Simulation summary

r²SCAN run on RbMgSbI₆ [P312] finished: a-axis lattice constant = 7.685 Å, unit cell dimension c = 8.150 Å, crystallographic density D_x = 3.956 g cm⁻³, mean nearest-neighbour distance = 3.030 Å
Boltzmann equation in r2SCAN run on Ba₃MoN₃ [P6₃/m] (remark: without scattering by electrons; metallic, and in good metals electrons carry most of the heat; the lattice part leaves out scattering by electrons, so may be too high) finished: lattice thermal conductivity anisotropy ratio κ_max/κ_min at 300 K (BTE, r2SCAN) = 2.01, lattice contribution to the thermal conductivity along the least conducting axis at 300 K, calculated by solving the BTE with the r²SCAN functional = 1.76 W/m-K, κ_l,avg (300 K, phonon BTE, r2SCAN) = 2.36 W/m-K, mean phonon thermal conductivity κ_ph at 300 K and 20 nm grain size calculated with the r2SCAN functional = 0.918 W/m-K
r2SCAN+U+rVV10 run on CsRb₂Mn₃Cl₉ [R3̄m] finished: hole eff. mass (ab plane) = 4.9 m0
phonons at Γ and the response to a field (r2SCAN+rVV10) run on PoSe₂ [C2/m] finished: effective polar optical phonon energy = 16 meV
PBEsol+SOC run on Heusler MnFe₂Si finished: magnetic moment per atom = 0.8 μB per atom [expt.: saturation moment per atom 0.6 μB (L2_1, 5 K, bulk, prepared at 900 C)]
DD-RSH-CAM run on HfTiO₄ (hafnium titanate) [Cmmm], lattice fixed to that of HfGeO₄ finished: calculated bandgap energy = 4.9 eV [expt.: HfTiO4 (orthorhombic, Pbcn): optical gap 3.42 eV (nanostructure, nanocrystalline sputtered film, allowed indirect transition, optical transmission)]
r2SCAN+rVV10 run on CdIn₆Sb₄Se₄ [F4̄3m] finished: atomic volume = 34 Å3/atom
PBEsol run on HfRhP [P6̄2m] (remark: without LO-TO splitting) finished: maximum zone-center phonon frequency (no LO-TO splitting) = 360 cm-1
HSE06 run on KPF₆ (potassium hexafluorophosphate) [Fm3̄m] finished: calculated E_g^dir = 9.457 eV
r²SCAN run on avogadrite (KBF4) [Pnma] finished: effective mass of electrons = 0.61 m0
r²SCAN run on CeTeO₅ [C2/c] finished: effective mass of electrons = 15.00 m0
r²SCAN run on Ni₃Si/6H-SiC (0001̄) metal-semiconductor junction finished: interfacial energy = 1.59 J/m^2
r2SCAN with HSE06 band edges run on Ca5ZnO6 [C2/m], N on O's site, site 8j at 0.24 0.34 0.75, in the growth that favours it most (remark: further charges may be stable) finished: E_form at the VBM (q = +3) = -1.29 eV, E_form at the VBM (q = +1) = 1.91 eV, E_form at the VBM (q = 0) = 3.18 eV, E_form at the VBM (q = -1) = 5.38 eV
PBEsol+DMFT at 600 K run on MgPd₈Sn₂ [Immm], double counting: following, bands: pbesol, kelvin: 600 finished: magnetic-ion character at the poorer band edge in DMFT, set to 0 if gapless or if a wide band determines the gap = 0.00 %
r²SCAN run on CuMgCr₄Se₈ [F4̄3m], 600 K (remark: metallic, and in good metals electrons carry most of the heat; the lattice part leaves out scattering by electrons, so may be too high) finished: lattice component of thermal conductivity (κ_l) = 3.7 W/m-K, κ_lat without phonon-isotope scattering = 3.7 W/m-K, κ_L at 100 nm grain size = 2.3 W/m-K, lattice thermal diffusivity = 1.9 mm²/s, isochoric heat capacity Cv = 1.94 MJ/(m³ K), heat-capacity-weighted phonon–phonon linewidth in per cent of frequency = 2.4
r²SCAN run on CoNiPd2 [P2/m] finished: magnetic moment per atom = 0.8 μB per atom
HSE06+SOC run on L12 ScAl3 [Pm-3m], electrons finished: thermoelectric power at 900 K and a carrier density of 1e+18 cm⁻³ = 2 μV K⁻¹, thermoelectric power at 900 K and a carrier density of 1e+19 cm⁻³ = 2 μV K⁻¹, thermoelectric power at 900 K and a carrier density of 1e+20 cm⁻³ = 2 μV K⁻¹, thermoelectric power at 900 K and a carrier density of 1e+21 cm⁻³ = 3 μV K⁻¹
r²SCAN run on AgB₃O₅ [Pna2₁], 300 K finished: median mean free path Λ of thermal energy carriers = 2.8 nm, median velocity of the phonons responsible for heat conduction = 1.9 km/s, median phonon scattering time for heat-carrying modes = 1.5 ps
r2SCAN+rVV10 run on C₁₂H₂₀CuN₁₂Na₂O₁₈ [P1̄] finished: N 2p orbital occupancy per atom = 3.8, nitrogen 2p band centre (filled states only, valence band top at zero) = -5.61 eV, H 1s orbital occupancy per atom = 0.4, hydrogen 1s band centre (filled states only, valence band top at zero) = -7.80 eV
r²SCAN run on Ni7Pt [Fm-3m], (111) surface, ending in Ni3Pt over 4 Ni finished: electron work function = 5.0 eV
r²SCAN run on bridgmanite (magnesium metasilicate) [Pnma], (121)-oriented surface finished: specific surface energy = 1.4 J/m^2
r2SCAN+U run on Nd₂ZnMnO₆ [C2/m] finished: hole effective mass along the b axis = 0.73 m0, hole band mass in a direction inclined at 5° to [001] = 0.99 m0, m_h* (5° from a*) = 22 m0
r2SCAN+rVV10 run on Sr₃In₂Ge [Cmcm] finished: modulus of rigidity = 24 GPa, modulus of elasticity in tension = 58 GPa
r²SCAN run on PrSbO4 [P21/c] finished: electron effective mass along b = 0.48 m0, electron effective mass at 4° from c* = 0.55 m0, m_e* at 4° from a = 0.75 m0